DFT results

Calculations on Ga$_{2}$Co$_{15}$Nd$_{2}$ (R$\bar{3}$m, rhombohedral) with r²SCAN yield a local magnetic moment on Nd excluding 4f moments of -0.22 Bohr magnetons and a local magnetic moment on Ga excluding 4f moments of -0.04 Bohr magnetons.